Simulation summary

Crystal & Space group & Theory & Remark & Result \\
\hline
BaO2 & No. 62 & PET-MAD-S 1.6 (machine-learned potential) & - & unit cell volume 199.2 Å³; number of formula units Z 4 \\
Al3Cu7Ru2 & No. 119 & PET-OMat-S (machine-learned potential) & - & unit cell volume 306.2 Å³; number of atoms in the cell 24; volume per atom 12.76 Å³ \\
Ti2PbBaO6 & No. 25 & GGA-PBEsol & - & conventional cell volume 126.5 Å³; number of atoms in the cell 10 \\
Hf2Cu3NaO6 & No. 12 & HSE & - & cell volume V 329.0 Å³; number of atoms in the cell 24 \\
Cu2FeCa3O6 & No. 12 & r²SCAN & - & conventional cell volume 282.4 Å³; number of formula units Z 2 \\
La3GaO & Pm-3m & r²SCAN & - & conventional cell volume 125.4 Å³; number of atoms in the cell 5 \\
Fe2Al2Si & P-3m1 & GGA-PBEsol & - & unit-cell volume (5 atoms) 64.43 Å³ \\
Zn3BeSe3Te & No. 160 & r²SCAN & - & volume of the unit cell (hexagonal axes, 24 atoms) 547.5 Å³; volume per atom 22.81 Å³ \\
C15 Cr2Nb & - & GGA-PBE & - & volume of the unit cell 335.0 Å³; number of atoms in the cell 24; volume per atom 13.96 Å³ \\
scheelite CrCaO4 & - & r²SCAN & - & unit cell volume 295.2 Å³; number of atoms in the cell 24 \\
In2Cu2SeS3 & No. 5 & r²SCAN+D3(BJ)-ATM & - & cell volume (16 atoms) 347.8 Å³ \\
CdPbSe2 & No. 8 & DFT-LDA & doubtful & cell volume 198.5 Å³; number of formula units Z 2 \\
TiSrTl2S4 & No. 121 & r²SCAN+rVV10 & - & cell volume 416.2 Å³; number of atoms in the cell 16 \\
CuNa4KP2 & No. 166 & r²SCAN & - & unit cell volume (hexagonal axes) 554.9 Å³; number of atoms in the cell 24 \\
Cd4BeMgSe2Te4 & No. 5 & PET-MAD-S 1.6 (machine-learned potential) & - & unit cell volume (Z = 2) 725.4 Å³; volume per atom 30.22 Å³ \\
HfMgAs2 & No. 166 & GGA-PBEsol & - & unit cell volume (hexagonal axes) 240.6 Å³; number of atoms in the cell 12; volume per atom 20.05 Å³ \\
BaZnPF & P4/nmm & SevenNet-0 (machine-learned potential) & - & unit cell volume (8 atoms) 169.4 Å³ \\
AgCuInGaSe4 & I-4 & PET-OMat-S (machine-learned potential) & - & volume of the unit cell 409.0 Å³; number of atoms in the cell 16 \\
Mn3CP & Cmcm & r²SCAN & - & volume of the conventional unit cell 219.8 Å³; number of formula units Z 4 \\
UCuBa2O6 & No. 139 & r²SCAN & - & volume of the unit cell (20 atoms) 297.2 Å³ \\
Na2CuMgBr5 & Cmc21 & r²SCAN+rVV10 & - & conventional cell volume (Z = 4) 896.4 Å³ \\
WIr2Ni & P4/mmm & r²SCAN+rVV10 & - & unit cell volume (4 atoms) 54.40 Å³ \\
Al2PtIr & No. 65 & HSEsol & - & cell volume V (8 atoms) 109.0 Å³ \\
Al3GaInSb5 & No. 160 & GGA-PBEsol & - & unit cell volume (hexagonal axes) 902.9 Å³; number of formula units Z 3; volume per atom 30.10 Å³ \\